Calculated properties

cobalt monoboride in Pnma, #62, dilute solid solution of bismuth
functional: DFT (r2SCAN)
Bi solution enthalpy: 8.96 eV
Bi dissolution enthalpy under solute-saturated conditions: 8.96 eV
change in crystal volume on incorporating a single bismuth impurity: 15.9 Å^3